MS-B86bl predicts that Zr3BC3 in No. 123 has a cell volume of 86.91 Å³ and a number of formula units Z of 1.
DFT (PBEsol) gives Rb4Ta3NbO12 in Im-3m a unit cell volume of 518.7 Å³ and a number of atoms in the cell of 40.
DFT (PBE) predicts that NaLi3GeO4 in No. 11 has a cell volume V (Z = 2) of 193.1 Å³.
DFT (r2SCAN) predicts that TiRhPdCu in No. 47 has a volume of the conventional unit cell of 54.77 Å³ and a number of formula units Z of 1.